Computed values

compound	space group	theory	conventional cell volume (8 atoms) [Å³]
ordered CaTe0.75Se0.25	Pm-3m	GGA-PBEsol	239.0